| crystal | symmetry | system | functional | remark | result |
|---|---|---|---|---|---|
| NiCoGaO₄ | P4₁22 | - | r2SCAN+U | - | Ni phonon band center 250 cm⁻¹; Co phonon band center 344 cm⁻¹; Ga phonon band center 247 cm⁻¹; O phonon band center 503 cm⁻¹ |
| Mn7F18 | P-1 | - | r2SCAN+U | - | m_e* at 8° from a 2.4 mₑ; electron m* at 11° relative to [111] 6.7 mₑ |
| ScMg₃Au₂ | Pmc2₁ | - | r2SCAN meta-GGA | - | reflectivity for light of wavelength 450 nm 61 %; reflectivity for light of wavelength 550 nm 66 %; reflectivity for light of wavelength 633 nm 68 %; reflectivity for light of wavelength 650 nm 68 % |
| C9H9F3N2O3S | P21 | - | r2SCAN+rVV10 | - | shear modulus G 5.5 GPa; Young's modulus 14.8 GPa; Poisson ratio (ν) 0.35; crystal density 1.79 g/cc; bulk modulus of elasticity 15.4 GPa; universal elastic anisotropy index 2.9 |
| MnSn₂O₆ | P4₂/mnm | - | r2SCAN+U | - | ω_max 771 cm⁻¹; average phonon frequency 400 cm⁻¹; Debye temperature θ_D from the average phonon frequency 768 K; largest phonon band gap 70 cm⁻¹; zero-point vibrational energy (ZPVE) 74.5 meV/atom; isochoric specific heat capacity (298 K) 0.419 J g⁻¹ K⁻¹ |
| Sr₅La | Amm2 | - | r2SCAN meta-GGA | - | cohesive energy E_c 2.09 eV atom⁻¹; crystal density 3.02 g/cc |
| Au₃SnP₇(0 1 0) surface | P2₁/m | top layer AuSnP, then Au, from the bulk band edges | HSE06 hybrid DFT | - | CBM depth below vacuum 4.02 eV |
| AuCuF₆ | R-3 | - | PET-MAD-S 1.6+D3(BJ) (machine-learned potential) | - | formation energy per atom -1.32 eV atom⁻¹ |
| Li₂ScNpSe₄ | P2/m | - | r2SCAN meta-GGA | - | energy above the convex hull 28 meV/atom; cohesive energy E_c 4.48 eV atom⁻¹; crystal density 5.60 g/cc; SOC-corrected formation energy -1.745 eV atom⁻¹ |
| film of NbIr (101) on GdScO₃ (110) | - | - | r2SCAN+rVV10 | - | smallest cross-interface atomic separation 1.99 angstrom; interfacial dipole energy 2.44 eV |
| Y₃Mn₂Ni₇ | R-3m | - | r2SCAN meta-GGA | - | number of 4d electrons per yttrium atom in filled states 2.3; occupied Y 4d band centre relative to E_F -2.47 eV; number of 3d electrons per manganese atom in filled states 5.7; occupied Mn 3d band centre relative to E_F -2.78 eV; number of 3d electrons per nickel atom in filled states 8.8; occupied Ni 3d band centre relative to E_F -1.95 eV |
| WMo₂Si₆(0 0 1) surface | Fmmm | film 20.3 angstroms in thickness | r2SCAN+SOC | - | surface energy per unit area 2.29 J/m^2 |
| Y₃IrO₆ | R-3 | v_{Y} | r2SCAN with HSE06 band edges | further charges may be stable | ε(1-/2-) − E_v 1.31 eV; E_c − ε(1-/2-) 2.54 eV; ε(2-/3-) − E_v 1.75 eV; E_c − ε(2-/3-) 2.10 eV |
| Ba4Rh3NbO12 | R-3m | - | r2SCAN meta-GGA | - | mean Bader atomic volume of barium 21.7 Å^3; mean Bader atomic volume of rhodium 10.6 Å^3; mean Bader atomic volume of niobium 8.9 Å^3; mean Bader atomic volume of oxygen 12.1 Å^3 |
| Cu₆ScO₈ | Fm-3m | - | r2SCAN meta-GGA | - | Pugh ratio (K/G) 3.56; v_l 6.53 km s⁻¹; transverse sound velocity 2.95 km s⁻¹; mean sound velocity v_m 3.33 km s⁻¹; Debye temperature θ_D 427 K; minimum phonon thermal conductivity 1.3 W/mK |
| hexagonal Laves phase ScRu₂ | - | - | r2SCAN meta-GGA | - | shear modulus G 51.2 GPa; Young's modulus 142 GPa |